1. orthorhombic CaZrO3 in Pnma, Zr 3d5/2 photoelectron line: DFT-HSE06 core-level binding energy referenced to the VBM 177.35 eV
2. Sc2Fe17 in R-3m: MACE-MPA-0 (machine-learned potential) c44 66.96 GPa, Poisson's ratio (Voigt–Reuss–Hill average) 0.224, longitudinal sound speed in the polycrystalline material 5.270 km/s, polycrystalline transverse sound velocity 3.145 km/s, Debye temperature from elastic wave velocities 441.1 K
3. WSSe/MoSeS heterobilayer: r2SCAN+rVV10 with HSE06 band edges (remark: this method failed a lab check: barrier for holes) valence-band offset (MoSeS minus WSSe) -1.039 eV
4. VCoGe in P63/mmc, -2.4% biaxial strain in the (0001) plane, other dimensions held: rSCAN (remark: doubtful: the average over energy may be far from the value at the Fermi level itself, and can even change the other way) density of states within about 0.2 eV of the Fermi energy 0.933 states/eV per atom
5. Ag3TeSe3Cl in R3m: r2SCAN+rVV10 Te–Se nearest-neighbor distance 2.53 Å, Ag–Se nearest-neighbor distance 2.59 Å, Ag–Cl nearest-neighbor distance 2.67 Å
6. Mg3Cr2Si3O12 garnet, T/K = 300: r2SCAN+U median phonon MFP for thermal transport 3.3 nm, median group velocity of heat-carrying phonons 3.5 km/s, median heat-carrier lifetime 1.0 ps
7. CeYS2F2 in P4mm: DFT-r2SCAN V/N 17.4 A^3/atom
8. Ca2SnSe3 in P-3m1: r2SCAN+rVV10 K/μ 1.61, longitudinal wave velocity 4.65 km/s, shear sound velocity 2.71 km/s, mean sound velocity v_m 3.01 km/s, Θ_D 300 K, κ_ph,min 0.63 W/m-K
9. Sr6TeSe5 in C2/m, electrons: r2SCAN + spin-orbit coupling S (900 K, doping 1e+18 cm⁻³) -630 μV K⁻¹, S (900 K, doping 1e+19 cm⁻³) -432 μV K⁻¹, S (900 K, doping 1e+20 cm⁻³) -239 μV K⁻¹, S (900 K, doping 1e+21 cm⁻³) -81 μV K⁻¹
10. Bi2SeS2 in Immm: HSE06 + spin-orbit coupling intrinsic S_cc(300 K) -146 μV K⁻¹, intrinsic S_cc(600 K) -200 μV K⁻¹, intrinsic S_cc(900 K) -222 μV K⁻¹
11. Ni2ZnAl in Fm-3m: DFT-r2SCAN computed energy gap 0.00 eV
12. Cs2ReI2Br4 in I4/mmm: r2SCAN+rVV10 n-type DOS effective mass 5.8 mₑ, effective density of states at the conduction band edge at room temperature 3.5e+20 cm^-3, energy distance to the next-lowest conduction band with the same spin orientation 0.00 eV, effective mass of holes 2.5 mₑ, hole DOS effective mass 3.9 mₑ, VB effective density of states at room temperature 2e+20 cm^-3